Simulation summary

Compound & Space group & Case & Theory & Result \\
\hline
Sn$_{6}$P$_{2}$Se$_{3}$S & C2/m & 119Sn Mössbauer spectrum & r2SCAN+rVV10 & mean isomer shift δ with respect to CaSnO$_{3}$ or SnO$_{2}$ 3.22 mm/s \\
CuEr2B4O10 & P2_1/c & - & r2SCAN shifted to the HSE06 gap & refractive index n$_{b}$ at 589 nm 1.78; 589 nm refractive index along an indicatrix axis inclined at 14° to a 1.82; principal refractive index at 589 nm (axis inclined 14° to c) 1.84 \\